First-principles data

compound  space group  theory  remark  result
L11 CuNi  R-3m  WC  doubtful  total spin moment 0.16 μB/formula unit
Rb2MoS4 (rubidium molybdenum sulfide)  Pnma  r2SCAN  -  magnetic moment per formula unit 0.00 μB